Calculated properties

Na₂In₂Te₃S (C2) | r²SCAN+rVV10 | nearest neighbours (In–S) 2.48 Å | nearest neighbours (Na–S) 2.75 Å | nearest neighbours (In–Te) 2.78 Å
Co₃Ni₂Rh₂ (C2/m) | r²SCAN | nearest neighbours (Ni–Ni) 2.51 Å | nearest neighbours (Co–Rh) 2.52 Å
K₂BePo₂ (Ibam) | r²SCAN+rVV10 | nearest neighbours (Be–Po) 2.60 Å | nearest neighbours (K–Be) 3.49 Å
SrGeI₄ (C2/m) | r²SCAN+rVV10 | nearest neighbours (Ge–I) 3.02 Å | nearest neighbours (Sr–I) 3.23 Å